First-principles data

compound; space group; theory; result
Cs3AuGe4 (cesium gold germanide); Pmmn, No. 59; r²SCAN; "root mean square displacement (RMSD) of Ge along the crystallographic a axis at 298 K 0.168 Å; rms displacement u_rms of Ge along [010] at T = 298 K 0.164 Å; root mean square atomic displacement (Ge, ∥ c, 298 K) 0.121 Å"
CdZn4Se4S; Imm2, No. 44; r²SCAN; "root mean square displacement (RMSD) of Se along the crystallographic a axis at 298 K 0.097 Å; rms displacement u_rms of Se along [010] at T = 298 K 0.100 Å; root mean square atomic displacement (Se, ∥ c, 298 K) 0.099 Å; root mean square displacement (RMSD) of S along the crystallographic a axis at 298 K 0.107 Å; rms displacement u_rms of S along [010] at T = 298 K 0.097 Å; root mean square atomic displacement (S, ∥ c, 298 K) 0.106 Å"
Mg(VO)2(PO4)2; P2_1/c, No. 14; r2SCAN+U; "root mean square displacement (RMSD) of P along the crystallographic a axis at 298 K 0.057 Å; rms displacement u_rms of P along [010] at T = 298 K 0.059 Å; root mean square atomic displacement (P, ∥ c, 298 K) 0.067 Å; root mean square displacement (RMSD) of O along the crystallographic a axis at 298 K 0.088 Å; rms displacement u_rms of O along [010] at T = 298 K 0.081 Å; root mean square atomic displacement (O, ∥ c, 298 K) 0.089 Å"